{"compound": "cubic SrF2", "space_group": "Fm-3m", "method": "DFT (PBE)", "unit cell volume (Z = 4) [Å³]": 198.1}
{"compound": "BaCaAl₄Ga₄", "space_group": "Cmmm", "method": "MACE-MPA-0 (machine-learned potential)", "unit cell volume [Å³]": 431.8, "number of formula units Z": 2}
{"compound": "Mg₂In₄AlZnSn₄", "space_group": "I222", "method": "r2SCAN meta-GGA", "unit cell volume (Z = 2) [Å³]": 595.7}
{"compound": "BaLa₂S₂F₄", "space_group": "I4/mmm", "method": "r2SCAN meta-GGA", "unit cell volume (Z = 2) [Å³]": 345.2, "volume per atom [Å³]": 19.18}
{"compound": "Li₈S₃O", "space_group": "Pm3̄m", "method": "PET-OMAD-S (machine-learned potential)", "unit cell volume (12 atoms) [Å³]": 157.4}
{"compound": "Rh2Sn3Pb", "space_group": "Fmm2", "method": "rMS-RPBEl", "unit cell volume (Z = 4) [Å³]": 485.1}
{"compound": "Ga₇P₂As₃Sb₂", "space_group": "Cm", "method": "GFN1-xTB (tight binding)", "unit cell volume (28 atoms) [Å³]": 695.9}
{"compound": "BaLi", "space_group": "Pm3̄m", "method": "DFT (PBEsol)", "unit cell volume [Å³]": 81.06, "number of formula units Z": 1}
{"compound": "olivine dimagnesium silicate", "method": "r2SCAN+rVV10", "unit cell volume (28 atoms) [Å³]": 285.3}
{"compound": "CeBr₃Cl", "space_group": "C2/m", "method": "r2SCAN+rVV10", "unit cell volume [Å³]": 652.0, "number of formula units Z": 4}
{"compound": "NbS₂ (niobium(IV) sulfide)", "space_group": "R3̄m", "method": "rVV10", "unit cell volume (hexagonal axes) [Å³]": 183.5, "number of formula units Z": 3}
{"compound": "Na₃AuTe₂", "space_group": "R3̄c", "method": "DFT (PBEsol)", "unit cell volume (hexagonal axes) [Å³]": 1103, "number of formula units Z": 6}
{"compound": "Pt₅Ge", "space_group": "C2/m", "method": "BEEF-vdW", "unit cell volume (12 atoms) [Å³]": 191.7}
{"compound": "LuPa₂Sc₂Pt₅", "space_group": "P2₁/m", "method": "r2SCAN meta-GGA", "unit cell volume (Z = 2) [Å³]": 410.0}
{"compound": "Li₂MgTl", "space_group": "F4̄3m", "method": "r2SCAN meta-GGA", "unit cell volume (Z = 4) [Å³]": 312.3}
{"compound": "IrPtCuAl₃", "space_group": "Pmm2", "method": "r2SCAN meta-GGA", "unit cell volume (Z = 1) [Å³]": 98.30}
{"compound": "MoSi4C5", "space_group": "R3m", "method": "DFT (PBEsol)", "unit cell volume (hexagonal axes) [Å³]": 324.1, "number of formula units Z": 3}
{"compound": "IrGe", "space_group": "F-43m", "method": "vdW-DF2", "unit cell volume [Å³]": 184.4, "number of atoms in the cell": 8}
{"compound": "Y₄InSe₂S", "space_group": "I4/mmm", "method": "PET-MAD-S 1.6 (machine-learned potential)", "unit cell volume [Å³]": 402.7, "number of atoms in the cell": 16}
{"compound": "MgZr", "space_group": "R3̄m", "method": "EAM (force field)", "unit cell volume (hexagonal axes, 6 atoms) [Å³]": 130.6}
{"compound": "Ho₂NiMnO₆", "space_group": "P2₁/c", "method": "r2SCAN+U", "unit cell volume (Z = 2) [Å³]": 214.2, "volume per atom [Å³]": 10.71}
{"compound": "VOCl (vanadium oxymonochloride)", "space_group": "Pmmn", "method": "DFT (PBE)", "unit cell volume [Å³]": 111.7, "number of formula units Z": 2, "volume per atom [Å³]": 18.62}
{"compound": "Cu₃Pd₃Au₆In₄", "space_group": "Fmmm", "method": "PET-OMAD-S (machine-learned potential)", "unit cell volume (Z = 4) [Å³]": 1038}
{"compound": "LaSiBO₅", "space_group": "P3₁", "method": "HSE06 hybrid DFT", "unit cell volume (24 atoms) [Å³]": 276.2, "volume per atom [Å³]": 11.51}
{"compound": "InZr₂N₃", "space_group": "C2/m", "method": "HISS", "unit cell volume (Z = 2) [Å³]": 144.2}
{"compound": "MgCo₅Ga₄", "space_group": "P4/mmm", "method": "MACE-MPA-0 (machine-learned potential)", "unit cell volume (10 atoms) [Å³]": 123.2, "volume per atom [Å³]": 12.32}
{"compound": "KNa₃In₄O₈", "space_group": "R3̄m", "method": "r2SCAN meta-GGA", "unit cell volume (hexagonal axes) [Å³]": 616.8, "number of formula units Z": 3}
{"compound": "AlPbP", "space_group": "R3m", "method": "SevenNet-0 (machine-learned potential)", "unit cell volume (hexagonal axes, Z = 6) [Å³]": 467.5}
{"compound": "ZrTe₅ (zirconium pentatelluride)", "space_group": "Cmcm", "method": "r2SCAN+D4", "unit cell volume [Å³]": 825.1, "number of atoms in the cell": 24, "volume per atom [Å³]": 34.38}
{"compound": "BaSrF₂Cl₂", "space_group": "Imma", "method": "DFT-LDA", "unit cell volume [Å³]": 486.5, "number of formula units Z": 4}
{"compound": "Gd2CoAl4Si2", "space_group": "I4/mmm", "method": "PET-OMat-S (machine-learned potential)", "unit cell volume (Z = 2) [Å³]": 329.6}
{"compound": "CdSb₄Se₇", "space_group": "P3̄m1", "method": "r2SCAN+rVV10", "unit cell volume [Å³]": 317.3, "number of formula units Z": 1}